First-principles data

Task: estimate the r²SCAN result for LaZnGa₂ intermetallic (Cmcm).
Answer: Zn quadrupolar coupling constant CQ (absolute value) 3.84 MHz, Zn NQR frequency ν_NQR (highest line) 1.14 MHz, principal component of the electric field gradient at the gallium site 1.47 ×10²¹ V/m², EFG asymmetry (Ga) 0.22, Ga quadrupolar coupling constant CQ (absolute value) 6.07 MHz and Ga NQR frequency ν_NQR (highest line) 3.06 MHz

Q: What does r²SCAN give for lanthanum magnesium rhodium arsenide (La₂MgRh₃As₄) (P4̄m2)?
A: The average partial charge on lanthanum by Bader partitioning is 1.58 e, the average partial charge on magnesium by Bader partitioning is 1.60 e, the average partial charge on rhodium by Bader partitioning is -0.63 e and the average partial charge on arsenic by Bader partitioning is -0.72 e.

Task: estimate the r2SCAN+rVV10 result for copper platinum chloride (CuPtCl₆) (C2/m).
Answer: nearest-neighbour bond length d(Cu–Cl) 2.29 Å and nearest-neighbour bond length d(Pt–Cl) 2.33 Å

Q: What does r2SCAN+rVV10 give for Yb₃P₂S₈ (P3̄m1)?
A: The C_abs/V of a small sphere in water (400–700 nm) is 4.9 μm²/μm³ and the C_abs/V of a small sphere in water (700–1350 nm) is 4.4 μm²/μm³.

Q: What does BEEF-vdW give for the point defect As_C (site 3 of 3) in AgC₄N₃ (Ima2) (1 in 32)?
A: The total spin moment per cell is 1 μB and the max. atomic spin moment ms is 0.323 μB.

Q: What does r²SCAN give for RbSO4F (P-1)?
A: The shear modulus μ is 10.4 GPa, the E is 26.4 GPa, the ν is 0.26, the mass density is 3.08 g/cm^3, the modulus of hydrostatic compression is 17.9 GPa and the universal anisotropy index A^U is 0.49.

Task: estimate the r²SCAN result for lanthanum palladium copper antimonide (La₂PdCu₃Sb₄) (P4̄m2).
Answer: CIE L* 79, CIELAB a* -1, b* 2 and chroma (C*ab) 2

Task: estimate the r²SCAN result for Sr₂NiSn₆ intermetallic (Amm2).
Answer: average volume per atom 28.1 Å³ per atom

Q: What does r2SCAN with HSE06 band edges give for ZrRu on Si(110) (remark: this method failed its lab check)?
A: The n-type Schottky barrier is 0.51 eV and the p-type Schottky barrier is 0.61 eV.

Q: What does r2SCAN+rVV10 give for Ag₂HgSnSe₃S (P1)?
A: The mass density is 6.37 g/cm^3, the signed distance to the hull of all other phases (positive above) is 14 meV per atom and the cohesive energy is 2.97 eV atom⁻¹.

Q: What does r²SCAN give for ScInSeS (R3m) (remark: signs depend on the cell's orientation)?
A: The r33^ion is 20.2 pm/V, the r22^ion is -4.59 pm/V, the r13^ion is 2.51 pm/V and the r51^ion is -0.99 pm/V.

Task: estimate the r2SCAN+rVV10 result for amorphous Si89Ca11 oxide (remark: a learned potential made the glass).
Answer: optical dielectric constant 2.29 and static dielectric constant 4.93

Task: estimate the r²SCAN result for ordered Cs₁.₅K₀.₅OsO₄ (P3̄m1).
Answer: principal component of the electric field gradient at the potassium site -1.41 ×10²¹ V/m², EFG asymmetry (K) 0.00, K quadrupolar coupling constant CQ (absolute value) 2.06 MHz and K NQR frequency ν_NQR (highest line) 1.03 MHz

Task: estimate the r2SCAN+rVV10 result for a film of HoTl(111) on InF₃(0001) (remark: this method failed a lab check: work of separation).
Answer: ideal work of separation (W_sep) 3.17 J/m^2

Task: estimate the rMS-RPBEl result for Pd₁₂AuSn₃ intermetallic (P4/mmm).
Answer: density of states within about 0.4 eV of the Fermi energy 0.736 states/eV per atom

Q: What does r²SCAN give for sodium strontium aluminum phosphide (NaSr₂AlP₃) (C2/m)?
A: The largest phonon frequency in the Brillouin zone is 446 1/cm, the average phonon frequency is 196 1/cm, the Debye temperature from the mean lattice vibrational frequency is 375 K, the largest phonon band gap is 15 1/cm, the zero-point energy is 36.4 meV per atom and the specific heat capacity at constant volume cV (T = 298 K) is 0.502 J/(g K).

Q: What does GGA-PBEsol give for CaCoIn₅ intermetallic (P4/mmm)?
A: The bulk modulus B is 63 GPa.

Task: estimate the r²SCAN result for Zr3Si2 (P4/mbm).
Answer: Drude plasma frequency 3.54 eV, Fermi-surface rms average of vF 3.41 ×10⁵ m/s, product of electrical resistivity ρ and carrier mean free path λ 13.9 ×10⁻¹⁶ Ω m², minimum plasma energy ħω_p 3.38 eV, largest intraband plasma frequency 3.85 eV and ρλ product along the best axis 11.7 ×10⁻¹⁶ Ω m²

Q: What does r²SCAN give for yttrium silver oxide (Y₃AgO₆) (P1̄)?
A: The mean vibrational wavenumber of the Ag sublattice is 204 1/cm, the mean vibrational wavenumber of the Y sublattice is 188 1/cm and the mean vibrational wavenumber of the O sublattice is 411 1/cm.

Task: estimate the r²SCAN result for cobalt aluminum silicide (Co₂AlSi₂) (P3̄m1).
Answer: pressure derivative of the highest mode frequency 3.7 cm-1/GPa, Gruneisen parameter of the highest phonon mode 1.62, lowest mode Grüneisen constant from 50 cm-1 upwards 1.32 and bulk modulus of elasticity 195 GPa

Task: estimate the r2SCAN+U result for tetragonal Ca₃Mn₂Ge₃O₁₂ garnet.
Answer: mean atoms-in-molecules (AIM) basin volume for Ca 11.2 Å3, mean atoms-in-molecules (AIM) basin volume for Mn 7.8 Å3, mean atoms-in-molecules (AIM) basin volume for Ge 7.9 Å3 and mean atoms-in-molecules (AIM) basin volume for O 13.5 Å3

Task: estimate the r²SCAN result for strontium copper oxide (SrCu₂O₃) (Cmmm).
Answer: principal component of the electric field gradient at the strontium site -4.66 ×10²¹ V/m², EFG asymmetry (Sr) 0.00, Sr quadrupolar coupling constant CQ (absolute value) 34.4 MHz, Sr NQR frequency ν_NQR (highest line) 5.73 MHz, principal component of the electric field gradient at the copper site 2.54 ×10²¹ V/m² and EFG asymmetry (Cu) 0.60

Q: What does r²SCAN give for Mg₂Ag₂Ga₃ intermetallic (C2/m)?
A: The R at λ = 450 nm is 74 %, the R at λ = 550 nm is 72 %, the R at λ = 633 nm is 72 % and the R at λ = 650 nm is 72 %.

Q: What does r2SCAN+U+rVV10 give for potassium thallium vanadium chloride (KTl₂VCl₆) (R3̄)?
A: The Cl quadrupolar coupling constant CQ (absolute value) is 15.1 MHz and the Cl NQR frequency ν_NQR (highest line) is 7.88 MHz.

Task: estimate the r²SCAN result for lanthanum chromium oxide (La₂Cr₃O₁₂) (Fddd).
Answer: mean atoms-in-molecules (AIM) basin volume for La 18.3 Å3, mean atoms-in-molecules (AIM) basin volume for Cr 7.1 Å3 and mean atoms-in-molecules (AIM) basin volume for O 17.2 Å3

Q: What does r²SCAN give for Ba4Pu3O10 (I4/mmm)?
A: The energy above the convex hull is 34 meV per atom, the cohesive energy is 5.96 eV atom⁻¹, the mass density is 8.00 g/cm^3 and the SOC-corrected formation energy is -3.252 eV atom⁻¹.

Task: estimate the r²SCAN result for Cu2GaAlO4 (P-3m1).
Answer: principal component of the electric field gradient at the copper site -7.69 ×10²¹ V/m², EFG asymmetry (Cu) 0.00, Cu quadrupolar coupling constant CQ (absolute value) 40.9 MHz, Cu NQR frequency ν_NQR (highest line) 20.5 MHz, principal component of the electric field gradient at the gallium site 2.05 ×10²¹ V/m² and EFG asymmetry (Ga) 0.00

Task: estimate the r²SCAN result for calcium palladium oxide (Ca₂PdO₄) (Pbam).
Answer: electron effective mass for density of states calculations 3.8 m₀, Nc at 300 K 1.8e+20 per cm³, energy separation between the two lowest conduction bands 0.00 eV, hole effective mass 2.1 m₀, hole DOS mass mdh 2.1 m₀ and effective DOS Nv (T = 300 K) 7.4e+19 per cm³

Q: What does r2SCAN+U give for Rb₂Cu₉CdV₆O₂₆ (Pm)?
A: The shear modulus μ is 27 GPa and the E is 73 GPa.

Q: What does r2SCAN+U give for ZnInMoO4 (Imma) (at 300 K)?
A: The phonon frequency at 50% of cumulative κ_lat (grain size 100 nm) is 83 1/cm and the phonon frequency at 90% of cumulative κ_lat (grain size 100 nm) is 186 1/cm.

Task: estimate the MGGAC result for ordered K₂Si₀.₅Ge₀.₅P₂ (I222) (-2% uniaxial strain along [001]).
Answer: theoretical min. direct gap 2.164 eV

Task: estimate the r²SCAN result for FePt₂Au intermetallic (R3̄m).
Answer: d ln M/d ln V 0.41 and modulus of hydrostatic compression 195 GPa